First-principles data

Calculations on Au2MoS4 (P-1, triclinic) with r2SCAN+rVV10 yield a cell volume (70 atoms) of 1444 Å³.
With r2SCAN+rVV10, we obtain for CsYbS2 (R-3m) a unit cell volume (hexagonal axes) of 335.4 Å³, a number of formula units Z of 3 and a volume per atom of 27.95 Å³.